Compound	Symmetry	System	Theory	Remark	E_form at the VBM (q = 0) [eV]	E_form at the VBM (q = -1) [eV]
GaMg2CuS4	I-42m	Mg-on-Ga antisite defect (Mg_Ga), in the growth that favours it most	r²SCAN with HSE06 band edges	further charges may be stable	1.01	1.69